PBEsol+DMFT gives Hf5Ni3 (#123) an electronic heat capacity coefficient γ of 18.560 mJ/(mol K²).

r2SCAN gives Hf4TiRh3 (#47) an energy above hull of 49 meV/atom, a cohesive energy of 6.48 eV/atom, a states at Fermi level of 0.66 per eV per atom, an unenhanced Sommerfeld coefficient of 12.40 mJ/(mol K²), a density of 12.55 g/cm³ and a formation energy with spin-orbit coupling of -0.681 eV/atom.

r2SCAN, harmonic gives Tl2Cr3Te6 (C2/m) a vibrational entropy at 298 K by r2SCAN of 502 J/(mol K), a highest phonon at Γ without the LO shift by r2SCAN of 223 cm⁻¹, a most imaginary phonon (negative, or 0 if there is none) by r2SCAN of 0 cm⁻¹, a lowest optical phonon at Γ (negative if imaginary) by r2SCAN of 35 cm⁻¹, a mean phonon frequency by r2SCAN of 112 cm⁻¹ and a zero-point energy by r2SCAN of 20.9 meV per atom.

PBEsol+DMFT gives TiRuAs (P-62m) (on the lattice of TiFeAs) an electronic heat capacity coefficient γ of 7.713 mJ/(mol K²).

r2SCAN gives Ti2Pd3 (Cmcm) an isochoric heat capacity (50 K) of 39.5 J/(mol K), an isochoric heat capacity (100 K) of 83.5 J/(mol K), an isochoric heat capacity (200 K) of 111.5 J/(mol K), an isochoric heat capacity (298 K) of 118.5 J/(mol K), an isochoric heat capacity (600 K) of 123.0 J/(mol K) and an isochoric heat capacity (1000 K) of 124.0 J/(mol K).

PBEsol predicts that VRh (#65) has a lowest optical phonon at the zone centre (negative if imaginary) of 140.0 cm⁻¹, a mean linear thermal expansion coefficient at 300 K of 8.048 10⁻⁶/K, a mean Grüneisen parameter at 300 K of 2.072, a heat capacity at constant pressure at 300 K of 48.06 J/(mol K) and an entropy at 298.15 K of 58.78 J/(mol K).

r2SCAN predicts that Zr4Ag3 (#139) has an energy above hull of 16 meV/atom, a cohesive energy of 4.58 eV/atom, a states at Fermi level of 0.49 per eV per atom, an unenhanced Sommerfeld coefficient of 8.12 mJ/(mol K²) and a density of 7.92 g/cm³.

r2SCAN predicts that Mg4HfPd15 (#123) has an energy above hull of 9 meV/atom, a cohesive energy of 4.29 eV/atom, a states at Fermi level of 0.79 per eV per atom, an unenhanced Sommerfeld coefficient of 37.2 mJ/(mol K²), a density of 10.13 g/cm³ and a formation energy with spin-orbit coupling of -0.550 eV/atom.